DFT results

Ir$_4$N [Pm$\bar{3}$m] by RPA@PBEsol (remark: doubtful: it includes the strain energy of another functional's geometry) => enthalpy of formation 0.9 eV per atom